Computed values

r²SCAN+U and HSE06 gives Ni2O7PV (space group Cm) a highest polar longitudinal optical phonon frequency of 1189 cm⁻¹.
HSE predicts that the (10-11) surface of Na2Sn(OH)6 (space group R-3) (ending in OH over Na, from the bulk band edges) has a surface IP of 6.43 eV.
r²SCAN predicts that MoV3Zr2 (space group R-3m) has a distance between the nearest vanadium and molybdenum atoms of 2.57 angstrom and a distance between the nearest zirconium and vanadium atoms of 2.98 angstrom.
LDA predicts that InSbO4 (space group I41/amd) has an E_form of -1.54 eV per atom.
r²SCAN gives Ag5Pd (space group Immm) a DOS(E_F) of 0.26 per eV per atom.
LDA gives the (010) surface of Ba3MgGe2 (space group Ibam) (7.7 Å film) a surface electron affinity of 0.90 eV.
r²SCAN+rVV10 gives a-Al0.56Hf0.44O0.77N0.63 (remark: a learned potential made the glass) a dens. of 6.75 g/cm^3.
r²SCAN gives the (0001) surface of Au2GaMg (space group P6_3/mmc) (Mg-terminated, with Au beneath) a WF of 3.27 eV.
HSE03 gives V3Se (space group Pm-3n) (on the lattice of Nb3Se) a density of states N(E) averaged over approximately E_F ± 0.2 eV of 0.803 states/eV per atom.
r²SCAN+U+rVV10 predicts that F6MgNi (space group R-3m) has a CBM effective mass of 2.00 m₀.
r²SCAN+U gives LiNiCoF6 (space group P42nm) an energy separation to the next valence band of the same spin of 0.01 eV.
GGA-PBEsol predicts that Mg2SnO4 (space group C2/m) (+0.75% uniaxial strain along [100]) has a CBM effective mass of 0.29 m₀.
HSE predicts that an O-on-N substitution (site 1 of 3) in NaTCM (space group P-1) (1-in-18 replacement) has a lattice parameter a of 3.831 angstrom, a b of 7.798 angstrom, a cell parameter along the c axis of 9.250 angstrom, a mean dopant–nearest-neighbour distance of 1.196 angstrom and a volumetric strain based on volume per atom of 0.074 %.
PBEsol+DMFT predicts that B2BiFeO6 (space group R-3) (remark: not the ground state) has a largest paramagnetic-state d-shell local moment at long times of 4.730 μB and a largest unscreened (instantaneous) d-shell local moment of 4.754 μB.
r²SCAN gives IrTeSe2 (space group P1) a Se 4p electron count per atom (filled states) of 4.2 and a selenium 4p band centre (filled states only, Fermi level at zero) of -4.20 eV.
r²SCAN+rVV10 gives PSb2TeY4 (space group P2/m) a calculated band gap including spin-orbit coupling of 0.00 eV.
r²SCAN gives lithium cesium chromate (space group P2_1/c) an electric field gradient V_zz at Cs of -2.06 ×10²¹ V/m², an EFG asymmetry parameter η at the Cs site of 0.78, a magnitude of C_Q(Cs) of 0.171 MHz, a highest zero-field quadrupole resonance frequency of the Cs nuclei of 0.034 MHz, an electric field gradient V_zz at Li of 0.025 ×10²¹ V/m² and an EFG asymmetry parameter η at the Li site of 0.33.
r²SCAN + SOC predicts that kesterite Ag2Se4SiZn has an intrinsic Seebeck coefficient along the a axis at 900 K of -559 μV/K and an intrinsic Seebeck coefficient along the c axis at 900 K of -626 μV/K.
HSE gives B2HfPbSe6 (space group R-3) a mean atomic volume of 25.3 Å³/atom.
HSE gives Ga3AlAs2Sb2 (space group R3m) a calculated direct band gap of 0.300 eV.
HSE predicts that O interstitial at the NiSi0.5Ge0.5/Si0.5Ge0.5 interface with NiSi0.5Ge0.5(010) ∥ Si0.5Ge0.5(001) (1.62 × 10¹⁴ atoms per square centimeter) (remark: another sort of site lies lower; an idealized interface; the same calculation in r2SCAN failed its lab check) has an E_seg (relative to bulk Si0.5Ge0.5) of -0.35 eV, an E_seg (relative to bulk NiSi0.5Ge0.5) of -3.02 eV, an impurity transfer energy from bulk Si0.5Ge0.5 to bulk NiSi0.5Ge0.5 of 2.67 eV and a change in n-type Schottky barrier height (doped − undoped) of 0.04 eV.
r²SCAN gives CoPdSn4 (space group R-3m) a ħω_p (intraband, unscreened) of 5.02 eV, a lowest principal unscreened plasma frequency of 4.86 eV, a lowest plasmon frequency of 14.45 eV, a plasmonic FOM (−Re ε/Im ε) at 633 nm of 0.23, a solar-weighted absorptance of an optically thick sample of 41 % and a VLT (10 nm film) of 24 %.
r²SCAN + SOC predicts that orthorhombic dicalcium germanide (remark: The undoped crystal's own electrons and holes change the coefficient by 10 μV/K or more up to 10¹⁸ per cm³ at 600 K and up to 10¹⁹ at 900 K, and the second set's often at heavier doping and lower temperature too. Those values, of which some even have their sign reversed, hang on the gap, and on giving electrons and holes the same relaxation time. r2SCAN usually makes a gap too narrow. HSE06 gives these bands a gap of 0.74 eV) has an intrinsic Seebeck coefficient along the a axis at 300 K of 720 μV/K, an intrinsic Seebeck coefficient along the a axis at 600 K of 363 μV/K, an intrinsic Seebeck coefficient along the a axis at 900 K of 196 μV/K, a b-axis Seebeck coefficient α_b (undoped, T = 300 K) of -988 μV/K, a b-axis Seebeck coefficient α_b (undoped, T = 600 K) of -554 μV/K and a b-axis Seebeck coefficient α_b (undoped, T = 900 K) of -406 μV/K.
r²SCAN predicts that the (101) surface of CdTe3Zn2 (space group Cc) has a surface energy per unit area of 0.30 J/m2.
HSE06+D3 gives Br2FLa (space group R3m) (at the lattice parameters of LaFI2) a mean distance to the closest neighbouring atom of 2.807 angstrom and an average of the 6 shortest interatomic distances from the Br site of 3.141 angstrom.
r²SCAN + SOC gives conduction-band electrons in Bi4O11Ta2 (space group P-1) a thermoelectric power at 300 K and a carrier density of 1e+18 cm⁻³ of -615 μV/K, a thermoelectric power at 300 K and a carrier density of 1e+19 cm⁻³ of -418 μV/K, a thermoelectric power at 300 K and a carrier density of 1e+20 cm⁻³ of -231 μV/K and a thermoelectric power at 300 K and a carrier density of 1e+21 cm⁻³ of -77 μV/K.
r²SCAN gives CaLaAu2 (space group Amm2) an electric field gradient V_zz at Ca of -0.69 ×10²¹ V/m², an EFG asymmetry parameter η at the Ca site of 0.42, a magnitude of C_Q(Ca) of 0.684 MHz, a highest zero-field quadrupole resonance frequency of the Ca nuclei of 0.144 MHz and an electric field gradient V_zz at La of 1.72 ×10²¹ V/m².
r²SCAN+rVV10 gives CsLiO2Rb2 (space group Pnnm) an electron DOS effective mass of 0.39 m₀, an effective conduction band density of states (300 K) of 6.2e+18 per cm³, a spacing of the two lowest CBs of 1.01 eV, a hole effective mass m_h* of 5.1 m₀, a density of states effective mass of holes of 10 m₀ and an effective density of states for holes at T = 300 K of 8.1e+20 per cm³.
r²SCAN gives RuW (space group Pmma) (non-spin-polarized) a calculated E_gap of 0.00 eV. When RuW (phase not stated) is measured, the band gap is 0 eV (a metal, no gap).
PET-OMAD-S (machine-learned potential) predicts that Al2CuRu2 (space group P4/m) (1/1 superlattice) has a mean atomic volume of 13.0 Å³/atom.
r²SCAN+rVV10 predicts that BaCl6Sn2 (space group C2/m) has a mean atomic volume of 29.8 Å³/atom.
SevenNet-l3i5+D3(BJ) (machine-learned potential) predicts that AsCl6Na2Rb (space group R-3) has a Voigt–Reuss–Hill shear modulus of 7.21 GPa, a Hill-averaged Young's modulus of 18.49 GPa, an elastic stiffness constant C11 of 30.56 GPa, an elastic stiffness constant C12 of 11.72 GPa, an elastic stiffness constant C13 of 7.65 GPa and an elastic stiffness constant C33 of 17.98 GPa.